Calculated properties

Q: What does r2SCAN give for Hf₄NbIr₃ (I4/mmm)?
A: The calculated energy gap including spin-orbit interaction is 0.00 eV.

Q: What does G0W0@r²SCAN give for ZrIrGe (Pnma)?
A: The τ_e at 2 eV (G₀W₀) is 6.1 fs, the G0W0 electron inelastic mean free path at 2 eV is 1.4 nm, the G0W0 electron inelastic mean free path at 5 eV is 0.6 nm, the G0W0 quasiparticle lifetime of holes 2 eV below the Fermi level is 6.6 fs and the inelastic mean free path (IMFP) of 2 eV holes from G₀W₀ is 1.5 nm.

Task: estimate the r2SCAN result for Sc₂Ir₅SiB₂ (P4/mbm).
Answer: average net Bader charge per Sc atom 1.68 e, average net Bader charge per Ir atom -0.85 e, average net Bader charge per Si atom 0.86 e and average net Bader charge per B atom 0.01 e

Task: estimate the r2SCAN result for the (011̄2) surface of YZr₂N₃ (P3̄m1).
Answer: surface energy σ 1.45 J m-2

Task: estimate the PET-OMat-S (machine-learned potential) result for In₂Al₅As₄Bi₃ (R3m) (remark: without LO-TO splitting).
Answer: ω_max(Γ) 344 1/cm

Task: estimate the r²SCAN+U result for MgVO₃ (Cmcm) (remark: the magnetic order is undecided).
Answer: maximum local magnetic moment 0.72 μ_B, saturation magnetic polarisation J_s 0.00 T and E(lowest non-FM order) − E(FM) 0.0 meV per magnetic atom

Q: What does r²SCAN+U give for KLiNpBr₆ (P3̄1c)?
A: The DOS-weighted average of E − E_VBM over occupied Br 4p states is -1.16 eV.

Q: What does r2SCAN give for Na₂CuF₄ (P2₁/c)?
A: The total magnetic moment per atom is 0.14 μ_B/atom.

Q: What does r²SCAN+U give for Fe₃OF₅ (Pmn2₁)?
A: The oxygen electric field gradient (V_zz) is -4.67 ×10²¹ V/m², the η_Q(O) is 0.18, the unsigned quadrupole coupling constant (QCC) of O is 2.89 MHz and the position of the highest-frequency peak in the oxygen NQR spectrum is 0.861 MHz.

Task: estimate the r²SCAN+rVV10 result for TaO(PO4) (P4/n).
Answer: calculated min. direct gap 4.80 eV

Q: What does r²SCAN with HSE06 band edges give for Ge vacancy in rutile GeO2 (P42/mnm)?
A: The transition level ε(3-/4-) measured from the VBM is 2.56 eV and the transition level ε(3-/4-) measured down from the CBM is 1.17 eV.

Q: What does PBEsol give for Ti₂Al (P6̄2m)?
A: The phonon-limited basal-plane resistivity at 300 K is 47.88 μΩ·cm, the phonon-limited resistivity along the c axis at 300 K is 104.8 μΩ·cm, the λ_ep is 0.339 and the average distance an electron travels between collisions at 300 K is 4.446 nm.

Q: What does r²SCAN+rVV10 give for a-GeAsSeS (atomic ratio Ge:As:Se:S = 23:28:32:17) (remark: a learned potential made the glass)?
A: The isochoric specific heat capacity from harmonic phonons at 500 K is 0.355 J g⁻¹ K⁻¹ and the isochoric specific heat capacity from harmonic phonons at 600 K is 0.358 J g⁻¹ K⁻¹.

Q: What does HSE06 + spin-orbit coupling give for holes in K2NiF4-type Rb2MgF4 (I4/mmm) (remark: The holes are so heavy that they may hop rather than move in bands, which the calculation assumes)?
A: The thermoelectric power (TEP) at 900 K with doping of 1e+18 per cubic centimetre is 963 μV K⁻¹, the thermoelectric power (TEP) at 900 K with doping of 1e+19 per cubic centimetre is 765 μV K⁻¹, the thermoelectric power (TEP) at 900 K with doping of 1e+20 per cubic centimetre is 566 μV K⁻¹ and the thermoelectric power (TEP) at 900 K with doping of 1e+21 per cubic centimetre is 369 μV K⁻¹.

Task: estimate the r2SCAN result for CaLu2O4 (Cmcm) (at 300 K).
Answer: κ_L along a in a single 100 nm grain 8.2 W m⁻¹ K⁻¹, lattice thermal conductivity along the b axis within a single 100 nm grain 3.5 W m⁻¹ K⁻¹ and c-axis lattice thermal conductivity of a single 100 nm grain 3.6 W m⁻¹ K⁻¹

Q: What does r²SCAN+rVV10 give for InTaO₄(010) [P2/c] on an AlF₃(011̄2) [R3̄c] substrate?
A: The interface separation energy is 0.70 J m-2, the shortest film–substrate distance is 2.19 Å and the interfacial dipole shift is 0.03 eV.

Task: estimate the vdW-DF2 result for the Gd_Sr defect in strontium orthostannate (Sr₂SnO₄) (P4₂/ncm) (1 in 8) (remark: doubtful).
Answer: net μ_spin per cell 6.763 μ_B and maximum site-projected spin moment 6.692 μ_B

Q: What does r2SCAN give for CaPd₂Al₂ (I4/mmm)?
A: The unsigned quadrupole coupling constant (QCC) of Pd is 56.6 MHz, the position of the highest-frequency peak in the palladium NQR spectrum is 17.0 MHz, the aluminum electric field gradient (V_zz) is -0.36 ×10²¹ V/m², the η_Q(Al) is 0.00, the unsigned quadrupole coupling constant (QCC) of Al is 1.29 MHz and the position of the highest-frequency peak in the aluminum NQR spectrum is 0.386 MHz.

Task: estimate the HSE06 result for TlSm₂F₇ (Cmmm) (remark: 4f levels left out).
Answer: calculated min. direct gap 6.90 eV

Q: What does HSE06 + spin-orbit coupling give for conduction electrons in Ba₅OSe₄ (I4)?
A: The thermoelectric power (TEP) at 600 K with doping of 1e+18 per cubic centimetre is -605 μV K⁻¹, the thermoelectric power (TEP) at 600 K with doping of 1e+19 per cubic centimetre is -408 μV K⁻¹, the thermoelectric power (TEP) at 600 K with doping of 1e+20 per cubic centimetre is -219 μV K⁻¹ and the thermoelectric power (TEP) at 600 K with doping of 1e+21 per cubic centimetre is -67 μV K⁻¹.

Q: What does r2SCAN give for Pd₆AgZn (C2/m)?
A: The unscreened Drude plasma frequency ħω_p is 4.60 eV, the minimum Drude plasma frequency over polarization directions is 3.92 eV, the plasmonic FOM (−Re ε/Im ε) at 633 nm is 0.48, the solar energy absorption of an opaque layer is 34 %, the visible transmittance T_vis at a film thickness of 10 nm is 24 % and the spectral width of the hyperbolic regime is 0.00 eV.

Q: What does GW (G0W0@PBEsol) give for YAuSSe (Cmm2)?
A: The calculated lowest direct band-gap energy E_dir is 0.978 eV.

Task: estimate the LDA result for the (101̄0) surface of Ti₂InN MAX phase (5.3 Å film).
Answer: work function φ 4.11 eV

Task: estimate the HSE06 result for BaAu (R3̄m) (on the lattice of BaIr) (remark: doubtful).
Answer: lowest zone-centre optic mode frequency (negative when imaginary) 49.08 1/cm